r²SCAN predicts that LaY$_2$MgAu$_4$ in R$\bar{3}$m has a unit cell volume (hexagonal axes) of 555.8 Å³, a number of atoms in the cell of 24 and a volume per atom of 23.16 Å³. HSE06+D3(BJ) gives Cu$_2$Te in P4/nmm a unit cell volume (Z = 2) of 98.27 Å³ and a volume per atom of 16.38 Å³. GGA-PBEsol gives V$_5$Mo in C2/m a unit cell volume (12 atoms) of 159.9 Å³ and a volume per atom of 13.33 Å³. r2SCANh gives Li$_2$ZnSiS$_4$ in I$\bar{4}$ a unit cell volume (Z = 2) of 309.1 Å³. r²SCAN predicts that MgIrPdGa in F$\bar{4}$3m has a unit cell volume (16 atoms) of 230.6 Å³ and a volume per atom of 14.41 Å³. r²SCAN gives Ti5Co2NiC5 in P4/mmm a unit cell volume (Z = 1) of 137.2 Å³ and a volume per atom of 10.55 Å³. r²SCAN gives CaLaCrTiO6 in Pc a unit cell volume (20 atoms) of 229.6 Å³ and a volume per atom of 11.48 Å³. LDA gives In$_2$Al$_2$N$_3$P in Cm a unit cell volume (Z = 2) of 235.7 Å³. r²SCAN predicts that BaCO$_3$ in R32 has a unit cell volume (hexagonal axes, Z = 3) of 254.8 Å³ and a volume per atom of 16.99 Å³. r²SCAN predicts that HfTaFe$_2$ in P4/mmm has a unit cell volume (Z = 1) of 59.60 Å³. PET-OMat-S (machine-learned potential) predicts that HfV2C3 in Immm has a unit cell volume (Z = 2) of 122.4 Å³. r²SCAN gives ordered Ge$_2$Sn$_{1.5}$Si$_{1.5}$C$_3$ in Cm a unit cell volume (32 atoms) of 489.7 Å³.